Calculated properties

NiCdSn8 in C222; DFT-PBEsol; cell volume: 488.0 Å³; number of formula units Z: 2; volume per atom: 24.40 Å³
Y5GeTe5 in C2/m, No. 12; r²SCAN+rVV10; cell volume: 676.5 Å³; number of formula units Z: 2
SnWO5 in I4mm; DFT-PBE; cell volume: 267.7 Å³; number of formula units Z: 2
LiCaSb in Pnma, No. 62; r²SCAN+rVV10; cell volume: 290.9 Å³; number of atoms in the cell: 12
AlInGa4P4Sb2 in P1, No. 1; DFT-PBEsol (remark: doubtful: it relaxed to a cell whose proportions differ from the given one's by over 8%); cell volume (12 atoms): 282.3 Å³
Bi2CuHfS5 in Cmc21, No. 36; r²SCAN+rVV10; cell volume (36 atoms): 773.6 Å³
Fe5SiO8 in P21/c, No. 14; r²SCAN+U; cell volume: 591.4 Å³; number of formula units Z: 4
NbV3O8 in Immm, No. 71; r²SCAN+U; cell volume (24 atoms): 250.1 Å³
LiZn2AlO4 in I-42m, No. 121; OFR2; cell volume: 174.1 Å³; number of atoms in the cell: 16
Zn7Be5Si6O24 in P1, No. 1; DFT-HSE06; cell volume: 451.1 Å³; number of atoms in the cell: 42
Hf3ScTi4P4 in I4mm, No. 107; DFT-r2SCAN; cell volume: 386.3 Å³; number of formula units Z: 2; volume per atom: 16.10 Å³
alpha-zinc chloride; r²SCAN+rVV10; cell volume: 288.0 Å³; number of formula units Z: 4; volume per atom: 24.00 Å³
Ca3Sn2S7 in P63, No. 173; r²SCAN+rVV10; cell volume: 618.0 Å³; number of formula units Z: 2
CoNiAl4 in P4/mmm, No. 123; DFT-r2SCAN; cell volume: 89.10 Å³; number of atoms in the cell: 6
BeHgCuTe3 in Imm2, No. 44; PET-OMat-S (machine-learned potential); cell volume (12 atoms): 331.2 Å³
Cr3B4 in Immm, No. 71; PBE0; cell volume (Z = 2): 119.0 Å³